DFT results

HSE12s predicts that Sc₅Y₃Sr₄O₁₆ (No. 6) has a volume of the conventional unit cell of 366.8 Å³ and a number of formula units Z of 1.

MACE-MPA-0 (machine-learned potential) gives InGaAl2Sb2As2 (Cm) a volume of the conventional unit cell of 358.8 Å³ and a number of atoms in the cell of 16.

DFT-r2SCAN gives Ca5In (P4/mmm) a volume of the unit cell (6 atoms) of 228.4 Å³ and a volume per atom of 38.07 Å³.

vdW-DF-cx gives 3R-tungsten disulfide (No. 160) a unit cell volume (hexagonal axes, 9 atoms) of 159.4 Å³.

DFT-r2SCAN predicts that SrOsRuO6 (P312) has a unit cell volume of 123.9 Å³, a number of formula units Z of 1 and a volume per atom of 13.76 Å³.

r2SCAN+D4 predicts that ZrGa₂Cl₆ (No. 225) has a unit-cell volume (36 atoms) of 943.2 Å³.

DFT-PBEsol predicts that CoAl4Ge (I4/mcm) has a unit cell volume of 367.2 Å³, a number of formula units Z of 4 and a volume per atom of 15.30 Å³.

r2SCAN+U gives Co₂LiO₄ (No. 141) a unit cell volume (Z = 8) of 506.2 Å³ and a volume per atom of 9.040 Å³.

DFT-r2SCAN predicts that AlRh₄Mg₃ (No. 229) has a unit cell volume (Z = 2) of 227.7 Å³.

DFT-r2SCAN predicts that Sc₂YNdO₆ (No. 146) has a volume of the unit cell (hexagonal axes) of 391.8 Å³ and a number of formula units Z of 3.

DFT-r2SCAN predicts that calcium nitride chloride (No. 194) has a unit cell volume of 151.8 Å³, a number of formula units Z of 2 and a volume per atom of 18.97 Å³.

DFT-r2SCAN predicts that GdCsS₂ (No. 166) has a unit cell volume (hexagonal axes, Z = 3) of 358.2 Å³.